DFT results

Crystal  Symmetry  Method  Result
CdAsP  P41212  r2SCAN+rVV10  unit cell volume 597.6 Å³; number of atoms in the cell 24
orthorhombic CuSc3  Immm  r²SCAN  unit cell volume 166.4 Å³; number of atoms in the cell 8
Rb2CrCl4  Cmce  GGA-PBE  unit cell volume 845.3 Å³; number of atoms in the cell 28
Ta5Mo2  R-3m  vdW-DF-cx  unit cell volume (hexagonal axes) 357.7 Å³; number of formula units Z 3
tetragonal Ti2Sb2O  P4/mmm  r²SCAN  unit cell volume 111.0 Å³; number of atoms in the cell 5
tetragonal HfSc2Al  P4/mmm  HSE  unit cell volume (4 atoms) 86.11 Å³
tetragonal SnPbO2S  P4/mmm  SevenNet-l3i5 (machine-learned potential)  unit cell volume 87.02 Å³; number of formula units Z 1
V2SiSb3  P-4m2  r2SCAN-L  unit cell volume (Z = 1) 112.1 Å³